Computed values

* Na₃CrO₄ in Pnma, No. 62: r2SCAN+U incompressibility 47 GPa
* BaCdS₂ in Pnma, No. 62: r2SCAN+rVV10 incompressibility 47 GPa